Computed values

## La3Mg7Al4 (C2/m)
DFT (r2SCAN) results
G-modulus: 30.5 GPa
Young's modulus E: 75.6 GPa
Poisson's ratio ν: 0.24
calculated density: 3.31 g/cm3
bulk modulus −V(∂P/∂V): 47.3 GPa
universal anisotropy: 2.2

## Dy3Ga5O12 (Ia-3d, no. 230)
DFT (r2SCAN) results
G-modulus: 91 GPa
Young's modulus E: 234 GPa

## CuScZrS4 (Imma, no. 74)
DFT (r2SCAN) results
G-modulus: 37.8 GPa
Young's modulus E: 98.8 GPa
Poisson's ratio ν: 0.31
calculated density: 3.85 g/cm3
bulk modulus −V(∂P/∂V): 84.8 GPa
universal anisotropy: 0.25

## ordered CdTe0.8S0.2 (R3m, no. 160)
r2SCAN+rVV10 results
G-modulus: 14 GPa
Young's modulus E: 37 GPa

## NO2F (Fmm2, no. 42)
r2SCAN+rVV10 results
G-modulus: 5 GPa
Young's modulus E: 13 GPa

## Ca2CuIn3 (Cm, no. 8)
DFT (r2SCAN) results
G-modulus: 29 GPa
Young's modulus E: 72 GPa

## Cu4Co3AlO8 (P63/mmc, no. 194)
r2SCAN+U results
G-modulus: 77 GPa
Young's modulus E: 204 GPa

## CsC2N5 (C2/c, no. 15)
DFT (r2SCAN) results
G-modulus: 6.3 GPa
Young's modulus E: 16.6 GPa
Poisson's ratio ν: 0.31
calculated density: 2.72 g/cm3
bulk modulus −V(∂P/∂V): 13.4 GPa
universal anisotropy: 2.3

## chalcopyrite MgSnP2
DFT (r2SCAN) results
G-modulus: 29 GPa
Young's modulus E: 76 GPa

## TiMo6 (R-3m)
DFT (r2SCAN) results
G-modulus: 108 GPa
Young's modulus E: 282 GPa
Poisson's ratio ν: 0.31
calculated density: 9.48 g/cm3
bulk modulus −V(∂P/∂V): 248 GPa
universal anisotropy: 0.35

## Sc8InS4 (I4/m, no. 87)
DFT (r2SCAN) results
G-modulus: 42.5 GPa
Young's modulus E: 109 GPa
Poisson's ratio ν: 0.28
calculated density: 3.72 g/cm3
bulk modulus −V(∂P/∂V): 80.8 GPa
universal anisotropy: 0.88

## Gd3GaO (Pm-3m, no. 221)
DFT (r2SCAN) results
G-modulus: 48.6 GPa
Young's modulus E: 122 GPa
Poisson's ratio ν: 0.26
calculated density: 8.61 g/cm3
bulk modulus −V(∂P/∂V): 85.6 GPa
universal anisotropy: 0.13

## Y4ScTe5 (I4/mmm, no. 139)
r2SCAN+rVV10 results
G-modulus: 28.6 GPa
Young's modulus E: 75.1 GPa
Poisson's ratio ν: 0.31
calculated density: 6.11 g/cm3
bulk modulus −V(∂P/∂V): 66.3 GPa
universal anisotropy: 1.8

## BaLaTe4 (C2/m, no. 12)
r2SCAN+rVV10 results
G-modulus: 18.7 GPa
Young's modulus E: 48.0 GPa
Poisson's ratio ν: 0.28
calculated density: 6.05 g/cm3
bulk modulus −V(∂P/∂V): 35.3 GPa
universal anisotropy: 1.4

## CrRuZn (I4mm, no. 107)
DFT (r2SCAN) results
G-modulus: 86.9 GPa
Young's modulus E: 223 GPa
Poisson's ratio ν: 0.28
calculated density: 9.02 g/cm3
bulk modulus −V(∂P/∂V): 170 GPa
universal anisotropy: 2.1

## SrPd6Sb4 (P-6m2, no. 187)
DFT (r2SCAN) results
G-modulus: 28.6 GPa
Young's modulus E: 79.0 GPa
Poisson's ratio ν: 0.38
calculated density: 9.20 g/cm3
bulk modulus −V(∂P/∂V): 112 GPa
universal anisotropy: 0.19

## Sc4Rh (I4/m, no. 87)
r2SCAN+rVV10 results
G-modulus: 26 GPa
Young's modulus E: 70 GPa

## ilmenite-type MgSnO3 (R-3, no. 148)
DFT (r2SCAN) results
G-modulus: 84.6 GPa
Young's modulus E: 216 GPa
Poisson's ratio ν: 0.28
calculated density: 5.62 g/cm3
bulk modulus −V(∂P/∂V): 158 GPa
universal anisotropy: 0.19

## Ge3SeS2 (P3m1, no. 156)
DFT (r2SCAN) results
G-modulus: 18 GPa
Young's modulus E: 45 GPa

## Sc4Sn2N (I4/mmm)
DFT (r2SCAN) results
G-modulus: 47.2 GPa
Young's modulus E: 120 GPa
Poisson's ratio ν: 0.27
calculated density: 5.01 g/cm3
bulk modulus −V(∂P/∂V): 88.9 GPa
universal anisotropy: 1.0

## Ca2BiGaO6 (P21/c)
DFT (r2SCAN) results
G-modulus: 74.9 GPa
Young's modulus E: 193 GPa
Poisson's ratio ν: 0.29
calculated density: 6.21 g/cm3
bulk modulus −V(∂P/∂V): 153 GPa
universal anisotropy: 0.15

## Ba2PdCu3Ge4 (P-4m2, no. 115)
DFT (r2SCAN) results
G-modulus: 31.9 GPa
Young's modulus E: 81.6 GPa
Poisson's ratio ν: 0.28
calculated density: 7.01 g/cm3
bulk modulus −V(∂P/∂V): 61.1 GPa

## ZrPtGe (F-43m)
DFT (r2SCAN) results
G-modulus: 66.6 GPa
Young's modulus E: 175 GPa
Poisson's ratio ν: 0.31
calculated density: 10.2 g/cm3
bulk modulus −V(∂P/∂V): 157 GPa
universal anisotropy: 0.27

## Y5PtBi2 (Pnma, no. 62)
r2SCAN+rVV10 results
G-modulus: 35.5 GPa
Young's modulus E: 89.9 GPa
Poisson's ratio ν: 0.27
calculated density: 7.83 g/cm3
bulk modulus −V(∂P/∂V): 63.5 GPa
universal anisotropy: 0.40